Computed values

formula  space group  theory  remark  unit-cell volume (Z = 1) [Å³]
Au5 Sn1  P2/m  HSE12  doubtful  110.4